## CdIn2Zr (space group P4/mmm, No. 123)
MACE-MPA-0 (machine-learned potential) results
unit cell volume: 88.20 Å³
number of atoms in the cell: 4

## YUO4 (space group I41/amd)
r²SCAN results
conventional cell volume (24 atoms): 303.4 Å³
volume per atom: 12.64 Å³

## CSi2 (space group Imm2, No. 44)
PET-MAD-S 1.6 (machine-learned potential) results
unit cell volume (12 atoms): 153.3 Å³

## MgS3Zn2 (space group Cmc21, No. 36)
r²SCAN results
unit-cell volume: 494.4 Å³
number of atoms in the cell: 24
volume per atom: 20.60 Å³

## InGa3Al3 (space group I4mm)
r²SCAN results
cell volume V: 257.0 Å³
number of atoms in the cell: 14

## Ag2AlGaTe4 (space group I-4, No. 82)
DFT-LDA results
unit cell volume: 460.4 Å³
number of formula units Z: 2

## GaIn3Sb4 (space group I-42m, No. 121)
PET-OMat-S (machine-learned potential) results
volume of the conventional unit cell: 557.2 Å³
number of formula units Z: 2

## Ba2TiO4 (space group I4/mmm)
GGA-PBEsol results
volume of the unit cell: 212.3 Å³
number of atoms in the cell: 14